Calculated properties

rhombohedral MnNi3Mg3O8 (R-3m, #166) by r2SCAN+U -> effective density of states in the valence band at room temperature 1.9e+20 per cm³, energy separation to the next valence band of the same spin 0.00 eV, E_VBM − E_VBM(opposite spin) 0.45 eV
orthorhombic CuTbB5O10 (Ibam, #72) by r2SCAN -> effective density of states in the valence band at room temperature 2.3e+20 per cm³, energy separation to the next valence band of the same spin 0.05 eV, E_VBM − E_VBM(opposite spin) 0.17 eV
monoclinic PaZnCl6 (C2/m, #12) by r2SCAN+rVV10 -> effective density of states in the valence band at room temperature 2.6e+21 per cm³, energy separation to the next valence band of the same spin 2.68 eV, E_VBM − E_VBM(opposite spin) 2.72 eV
triclinic V8O15 (P-1, #2) by HSE06 -> effective density of states in the valence band at room temperature 9.9e+19 per cm³
cubic Pu3BaRb4O12 (Im-3m, #229) by r2SCAN -> effective density of states in the valence band at room temperature 3.7e+19 per cm³, energy separation to the next valence band of the same spin 0.25 eV, E_VBM − E_VBM(opposite spin) 1.13 eV
orthorhombic PuZnTlS3 (Cmcm, #63) by r2SCAN+rVV10 -> effective density of states in the valence band at room temperature 6.5e+19 per cm³, energy separation to the next valence band of the same spin 0.05 eV, E_VBM − E_VBM(opposite spin) 1.27 eV
orthorhombic ErCeSe3 (Cmcm, #63) by r2SCAN+rVV10 -> effective density of states in the valence band at room temperature 2.1e+20 per cm³, energy separation to the next valence band of the same spin 0.00 eV, E_VBM − E_VBM(opposite spin) 0.50 eV
triclinic C9H10CuN6O (P-1, #2) by r2SCAN+rVV10 -> effective density of states in the valence band at room temperature 7.4e+20 per cm³, energy separation to the next valence band of the same spin 0.01 eV, E_VBM − E_VBM(opposite spin) 0.21 eV
orthorhombic VOF (Pnma, #62) by r2SCAN+U -> effective density of states in the valence band at room temperature 2.5e+20 per cm³, energy separation to the next valence band of the same spin 0.00 eV, E_VBM − E_VBM(opposite spin) 2.22 eV
trigonal NpCsSeS (P-3m1, #164) by r2SCAN+rVV10 -> effective density of states in the valence band at room temperature 3.3e+19 per cm³, energy separation to the next valence band of the same spin 0.00 eV, E_VBM − E_VBM(opposite spin) 2.07 eV
CuMg2(PO4)2 (P-1) by r2SCAN -> effective density of states in the valence band at room temperature 4e+20 per cm³, energy separation to the next valence band of the same spin 0.31 eV, E_VBM − E_VBM(opposite spin) 0.26 eV
orthorhombic MnSr3Br8 (C222, #21) by r2SCAN+U+rVV10 -> effective density of states in the valence band at room temperature 3.2e+20 per cm³, energy separation to the next valence band of the same spin 0.00 eV, E_VBM − E_VBM(opposite spin) 0.51 eV